crystal; space group; theory; result
Au1 Ga1 Ge1; F-43m; r2SCAN; "plasma energy 6.90 eV; root-mean-square Fermi velocity 11.3 ×10⁵ m/s; ρλ 12.0 ×10⁻¹⁶ Ω m²"
Co2 Sc2 Ta1; Immm; r2SCAN; "plasma energy 3.36 eV; root-mean-square Fermi velocity 3.52 ×10⁵ m/s; ρλ 17.2 ×10⁻¹⁶ Ω m²; lowest free-carrier plasma energy 1.92 eV; ω_p,max 4.65 eV; ρλ product along the best axis 9.55 ×10⁻¹⁶ Ω m²"
Co9 Mn2 Sc1; R-3m; r2SCAN; "plasma energy 4.31 eV; root-mean-square Fermi velocity 3.27 ×10⁵ m/s; ρλ 12.1 ×10⁻¹⁶ Ω m²; lowest free-carrier plasma energy 4.17 eV; ω_p,max 4.37 eV; ρλ product along the best axis 11.4 ×10⁻¹⁶ Ω m²"
CaMgAgGa2; I-4m2; r2SCAN; "plasma energy 5.98 eV; root-mean-square Fermi velocity 7.65 ×10⁵ m/s; ρλ 10.9 ×10⁻¹⁶ Ω m²; lowest free-carrier plasma energy 5.42 eV; ω_p,max 6.24 eV; ρλ product along the best axis 9.99 ×10⁻¹⁶ Ω m²"